Computed values

When the (1 1 1̄) surface plane of Ge₂O₆Sn (C2/c, #15) is calculated with the study of adsorption in HSE06 (starting from r²SCAN's structures), the E_ads of CO (HSE06) is -1.27 eV. We ran r²SCAN+rVV10 on a W(100) contact to single-layer ZrS₂ (remark: the sheet didn't stay whole) and found that its unrelaxed separation energy per unit area is 3.161 J m⁻², its interlayer distance is 1.599 Å, its contact work function is 4.181 eV and its ΔE_vac on adding the sheet is 1.133 eV. When Hf5AuSb3 (P63/mcm) is calculated with r2SCAN meta-GGA, the plasma frequency is 2.96 eV, the vF,rms is 4.37 ×10⁵ m/s, the figure of merit ρ0λ is 26.2 ×10⁻¹⁶ Ω m², the smallest intraband plasma frequency is 2.42 eV, the plasma frequency along the direction where it is highest is 3.82 eV and the ρλ product along the best axis is 17.4 ×10⁻¹⁶ Ω m². We ran r2SCAN meta-GGA on Ag₂CuInS₄ (I4̄, #82) and found that its elastic constant C16 is -1.1 GPa. When the PdSi–c-BN(001) interface is calculated with r²SCAN with HSE06 band edges (remark: this method failed its lab check), the electron barrier height is 2.42 eV and the hole barrier height is 3.36 eV. When CeCuHSb (P3m1, #156) is calculated with r2SCAN meta-GGA, the ΔE to next VB (same spin) is 0.11 eV. When MnO₆Po₂ (P2₁/c, #14) is calculated with r²SCAN+U, the electron density-of-states effective mass is 0.71 m_0, the conduction band effective density of states Nc at 300 K is 1.5e+19 per cm³, the energy difference from the first conduction band to the next with the same spin is 0.51 eV, the energy of the opposite-spin conduction band minimum above the CBM is 0.24 eV, the mh* is 2.7 m_0 and the density-of-states mass md* for holes is 2.8 m_0. We ran GGA-PBEsol on AlGd₃O (C222, #21) and found that its cell parameter a is 6.683 Å, its b-axis lattice constant is 6.686 Å and its unit-cell parameter c is 4.725 Å.